## Ga₇AlN₆P₂ (Cm), C-on-P substitution (next to 1 Al and 3 Ga), 1 in 4
DFT-r2SCAN results
unit-cell edge length a: 12.34 Å
unit-cell edge length b: 3.250 Å
c-axis lattice parameter: 11.49 Å
average distance from the dopant site to its 4 nearest neighbors: 1.989 Å
ΔV_atom/V_atom: -3.621 %